Computed values

Within optPBE-vdW, Nb1 Ru1 Ta2 (P4/mmm) is found to have a conventional cell volume of 67.91 Å³ and a number of formula units Z of 1.